Simulation summary

r2SCAN+rVV10 gives SnBi6Te10 (R-3m) a linear pressure coefficient of E_g of -112 meV/GPa, a calculated slope of E_g versus the natural logarithm of volume of 3.26 eV, a calculated logarithmic volume derivative of the minimum direct bandgap of 3.26 eV and a bulk modulus of 29.2 GPa.
r2SCAN+rVV10 predicts that C7H9Br4NTi (Aea2) has a linear pressure coefficient of E_g of -35.7 meV/GPa, a calculated slope of E_g versus the natural logarithm of volume of 0.37 eV, a calculated logarithmic volume derivative of the minimum direct bandgap of 0.30 eV and a bulk modulus of 10.3 GPa.
r2SCAN+rVV10 gives C14H16B2FeO4 (C2/m) a linear pressure coefficient of E_g of 25.7 meV/GPa, a calculated slope of E_g versus the natural logarithm of volume of -0.37 eV, a calculated logarithmic volume derivative of the minimum direct bandgap of -0.49 eV and a bulk modulus of 14.3 GPa.
r2SCAN gives V2SrBa2O8 (R-3m) a linear pressure coefficient of E_g of 17.1 meV/GPa, a calculated slope of E_g versus the natural logarithm of volume of -1.37 eV, a calculated logarithmic volume derivative of the minimum direct bandgap of -1.50 eV and a bulk modulus of 79.8 GPa.
r2SCAN+rVV10 gives rock-salt PbTe (Fm-3m) a linear pressure coefficient of E_g of -48.5 meV/GPa, a calculated slope of E_g versus the natural logarithm of volume of 2.17 eV, a calculated logarithmic volume derivative of the minimum direct bandgap of 2.17 eV and a bulk modulus of 44.8 GPa. Measurements on it find a pressure slope of the gap of -70 meV/GPa and a bulk modulus of 41.1 GPa (single crystal, 303.2 K, from single-crystal elastic constants).
r2SCAN+U predicts that Co3AsO8 (C2/m) has a linear pressure coefficient of E_g of 10.8 meV/GPa, a calculated slope of E_g versus the natural logarithm of volume of -1.36 eV, a calculated logarithmic volume derivative of the minimum direct bandgap of -1.36 eV, a logarithmic volume derivative of the magnetic moment of 0.99 and a bulk modulus of 126 GPa.
r2SCAN+rVV10 gives YPS4 (P2_1/c) a linear pressure coefficient of E_g of -28.9 meV/GPa, a calculated slope of E_g versus the natural logarithm of volume of 0.61 eV, a calculated logarithmic volume derivative of the minimum direct bandgap of 0.61 eV and a bulk modulus of 21.1 GPa.
r2SCAN+rVV10 predicts that Au2CaGeS4 (I222) has a linear pressure coefficient of E_g of -194 meV/GPa, a calculated slope of E_g versus the natural logarithm of volume of 5.59 eV, a calculated logarithmic volume derivative of the minimum direct bandgap of 4.48 eV and a bulk modulus of 28.7 GPa.
r2SCAN predicts that Rh2CeO5 (Pnma) has a linear pressure coefficient of E_g of 4.8 meV/GPa, a calculated slope of E_g versus the natural logarithm of volume of -1.05 eV, a calculated logarithmic volume derivative of the minimum direct bandgap of -1.07 eV and a bulk modulus of 217 GPa.
r2SCAN+rVV10 gives C4H8B8N2 (C2/c) a linear pressure coefficient of E_g of -127 meV/GPa, a calculated slope of E_g versus the natural logarithm of volume of 1.22 eV, a calculated logarithmic volume derivative of the minimum direct bandgap of 1.56 eV and a bulk modulus of 9.6 GPa.
r2SCAN predicts that SnBeN2 (I-42d) has a linear pressure coefficient of E_g of 17.5 meV/GPa, a calculated slope of E_g versus the natural logarithm of volume of -2.97 eV, a calculated logarithmic volume derivative of the minimum direct bandgap of -2.97 eV and a bulk modulus of 169 GPa.
r2SCAN predicts that SnCd2O4 (Pbam) has a linear pressure coefficient of E_g of 24.8 meV/GPa, a calculated slope of E_g versus the natural logarithm of volume of -3.81 eV, a calculated logarithmic volume derivative of the minimum direct bandgap of -3.99 eV and a bulk modulus of 154 GPa.
r2SCAN+U+rVV10 gives C4H8CoO7 (P-1) a linear pressure coefficient of E_g of -116 meV/GPa, a calculated slope of E_g versus the natural logarithm of volume of 3.58 eV, a calculated logarithmic volume derivative of the minimum direct bandgap of 3.55 eV, a logarithmic volume derivative of the magnetic moment of -0.01 and a bulk modulus of 30.9 GPa.
r2SCAN gives Sr2P2O7 (Pnma) a linear pressure coefficient of E_g of 52.2 meV/GPa, a calculated slope of E_g versus the natural logarithm of volume of -3.55 eV, a calculated logarithmic volume derivative of the minimum direct bandgap of -3.55 eV and a bulk modulus of 68.1 GPa.
r2SCAN gives K2NaTlF6 (Fm-3m) a linear pressure coefficient of E_g of 53.5 meV/GPa, a calculated slope of E_g versus the natural logarithm of volume of -2.33 eV, a calculated logarithmic volume derivative of the minimum direct bandgap of -2.33 eV and a bulk modulus of 43.6 GPa.
r2SCAN+U gives V4MgO8F4 (P1) a linear pressure coefficient of E_g of -11.0 meV/GPa, a calculated slope of E_g versus the natural logarithm of volume of 0.55 eV, a calculated logarithmic volume derivative of the minimum direct bandgap of 1.08 eV, a logarithmic volume derivative of the magnetic moment of 0.03 and a bulk modulus of 49.8 GPa.